DFT results

compound	symmetry	theory	remark	magnetic moment [μB/formula unit]
Na2ZrBr6	R-3	rev-vdW-DF2	-	0.00
MoI2	Cmce	LAK	-	0.00
KTl3O2F4	P21/m	DFT-PBE	-	0.00
ZrTa2B7	C2/m	DFT-r2SCAN	-	0.00
GdVO4	P4/nbm	HISS	other calculations of this phase find no net moment	7.00
BaSi3P2S4	P1	r2SCAN+rVV10	-	0.00
CuNi2O3	C2/c	r2SCAN+U	-	0.00
Al5Nb3O12	Cmcm	r2SCAN+rVV10	-	0.00
Pd2B	Pnnm	r2SCAN+rVV10	-	0.00
Ti2IrRhCo2Al2	P-4m2	vdW-DF-cx	-	1.64
In3TaSe4	I-43m	r2SCAN+rVV10	-	0.00
GaZr3N5	P2/m	DFT-r2SCAN	-	0.00